Crystal & Symmetry & Theory & Volume of the unit cell [Å³] & Number of atoms in the cell & Volume per atom [Å³] \\
\hline
In2AlP3 & Imm2 & r2SCAN & 286.1 & 12 & 23.84 \\